DFT results

DFT (PBEsol) run on Al₂CoCu (space group P4/mmm) finished: unit-cell volume (Z = 1) = 48.07 Å³
r2SCAN+rVV10 run on MgNa₂F₄ (space group I4/mmm) finished: unit-cell volume = 171.1 Å³, number of atoms in the cell = 14